Formula & Symmetry & Case & Functional & Remark & Result \\
\hline
Ce1 K1 S2 & R$\bar{3}$m & - & r2SCAN+rVV10 & - & maximum phonon frequency 290 cm-1; maximum longitudinal phonon frequency at the Gamma point 290 cm-1; ⟨ω$_{ph}$⟩ 160 cm-1; Debye temp. (from avg. phonon frequency) 308 K; maximum phonon gap width Δω$_{max}$ 0 cm-1; ZPVE 29.8 meV atom⁻¹ \\
film of cubic Co (100) on cubic MnSe (100) & - & - & r2SCAN+rVV10 & this method failed a lab check: work of separation & separation work 1.76 J/m² \\
Ga1 In1 Ir1 & P$\bar{6}$2m & - & r2SCAN & - & ε″ (interband, 3 eV) 11; ε″ (interband, 5 eV) 9.1 \\
Sn1 Ta2 V3 & P6$_3$/mmc & H$_{\mathrm{i}}^{0}$, 36-atom cell, from the pure elements & r2SCAN & - & defect formation energy -0.70 eV \\
CsSrCl3 & P4/mbm & holes & HSE06 with spin–orbit coupling & - & Seebeck coefficient at 300 K and a carrier concentration of 1e+18 cm⁻³ 702 μV/K; Seebeck coefficient at 300 K and a carrier concentration of 1e+19 cm⁻³ 504 μV/K; Seebeck coefficient at 300 K and a carrier concentration of 1e+20 cm⁻³ 312 μV/K; Seebeck coefficient at 300 K and a carrier concentration of 1e+21 cm⁻³ 146 μV/K \\
Al1 Gd2 Ge2 & C2/c & - & r2SCAN & - & magnetization M 2.98 μB/atom \\
Na8 O14 Ti5 & P$\bar{1}$ & - & HSE06 & - & calculated E$_g$^dir 5.35 eV; bandgap calculated with spin–orbit coupling (SOC) 5.32 eV \\
H3 N1 O6 Sr2 & P$\bar{6}$2m & F$_{\mathrm{O}}$, site 3f at 0.81 0 0 & r2SCAN with HSE06 band edges & - & zero-phonon line for electron capture in charge state 0 1.91 eV; lattice reorganization energy λ (e⁻ capture, initial q = 0) 1.38 eV; mean energy of the phonons coupled to electron capture by a center of charge 0 123 meV; lower bound on the HR factor for electron capture at charge 0 11.2; classical NMP barrier (e⁻ capture, initial charge state 0) 0.05 eV \\
BeCd3S4 & I-42m & -1% uniaxial strain along [110] & PBEsol & - & V/N 21.4 A^3/atom \\
HfSn2S5Se & Cm & -3% uniaxial strain along [001] & PET-MAD-S 1.6+D3(BJ) (machine-learned potential) & - & softest optical mode frequency at q = 0 (negative if unstable) 43.93 cm-1 \\
Mg3Zn3PdO8 & R-3m & - & HSE06 & - & calculated E$_g$ 3.44 eV \\
K2NaMoF6 & Fm-3m & (100) surface, ending in half a plane of K2F2 over NaMoF4 & r2SCAN+U & - & tensile surface stress τ averaged over in-plane directions 0.1 N/m \\